At the r²SCAN+rVV10 and r²SCAN level, K2CuVSe4 (space group Fddd, No. 70) shows an effective longitudinal optical phonon frequency of 18 meV.

According to r²SCAN+rVV10 and r²SCAN, MgCd4Se5 (space group R3m) has an effective longitudinal optical phonon frequency of 28 meV.

According to r²SCAN+rVV10 and r²SCAN, Sr2MgP2 (space group Ibam) has an effective longitudinal optical phonon frequency of 33 meV.

At the r2SCAN meta-GGA level, half-Heusler TiNiGe (space group F-43m, No. 216) shows an effective longitudinal optical phonon frequency of 40 meV.

According to r2SCAN meta-GGA, beta-hexaboron monoxide has an effective longitudinal optical phonon frequency of 123 meV.

According to r2SCAN meta-GGA, ZnBeS2 (space group P-4m2, No. 115) has an effective longitudinal optical phonon frequency of 55 meV.

At the r²SCAN+rVV10 and r²SCAN level, beta-AgI (space group P63mc) shows an effective longitudinal optical phonon frequency of 15 meV.

At the r2SCAN meta-GGA level, Cd2GeSiP4 (space group I-4, No. 82) shows an effective longitudinal optical phonon frequency of 40 meV.

According to r²SCAN+rVV10 and r²SCAN, Sr2ZnSbN (space group P2_1/m, No. 11) has an effective longitudinal optical phonon frequency of 32 meV.

At the r²SCAN+rVV10 and r²SCAN level, diantimony trisulfide (space group C2/m, No. 12) shows an effective longitudinal optical phonon frequency of 24 meV.

At the r2SCAN meta-GGA level, potassium monosilicide (space group I4_1/acd, No. 142) shows an effective longitudinal optical phonon frequency of 20 meV.

At the r²SCAN+rVV10 and r²SCAN level, Sr3TeSe2 (space group P-3m1, No. 164) shows an effective longitudinal optical phonon frequency of 24 meV.

According to r²SCAN+rVV10 and r²SCAN, La2Se2S (space group Cmc21) has an effective longitudinal optical phonon frequency of 26 meV.

According to r²SCAN+rVV10 and r²SCAN, KPrS2 (space group R-3m, No. 166) has an effective longitudinal optical phonon frequency of 35 meV.

According to r2SCAN meta-GGA, NaCu3Te2 (space group R-3m, No. 166) has an effective longitudinal optical phonon frequency of 14 meV.

According to r2SCAN meta-GGA, Be2SnSiP4 (space group I-4) has an effective longitudinal optical phonon frequency of 49 meV.

According to r2SCAN meta-GGA, Tl2TiO3 (space group Pnma, No. 62) has an effective longitudinal optical phonon frequency of 46 meV.

At the r2SCAN meta-GGA level, layered lithium niobite shows an effective longitudinal optical phonon frequency of 64 meV.

According to r2SCAN meta-GGA, BaLaZnNbO6 (space group P1) has an effective longitudinal optical phonon frequency of 65 meV.

At the r2SCAN meta-GGA level, BiGeSbO6 (space group P312, No. 149) shows an effective longitudinal optical phonon frequency of 57 meV.

At the r2SCAN meta-GGA level, PbSn(PO4)2 (space group P2_1/c, No. 14) shows an effective longitudinal optical phonon frequency of 42 meV.